DFT results

Formula, Symmetry, Method, Remark, Result
ZrSiO4, I41/amd, r2SCAN, -, electron self-trapping energy 0.57 eV; depth of the level of an electron self-trapped on Zr 1.35 eV
Rb2TiO3, C2/m, r2SCAN, -, electron self-trapping energy 0.72 eV; depth of the self-trapped electron's level 1.70 eV; depth of the level of an electron self-trapped on Ti 1.70 eV
Tl₃InZr₂O₁₀, No. 11, r2SCAN, no self-trapped carrier was found, electron self-trapping energy 0.00 eV